[DFT (r2SCAN)] Ti2TcIr (Fm-3m): bulk modulus = 240 GPa